Computed values

| compound | symmetry | functional | Sommerfeld coefficient γ in r2SCAN [mJ/(mol K²)] |
|---|---|---|---|
| Au3In5La2 | Cmc21 | r2SCAN with the coupling to phonons | 15.51 |
| Pd2PoTe | P-6m2 | r2SCAN with the coupling to phonons | 9.04 |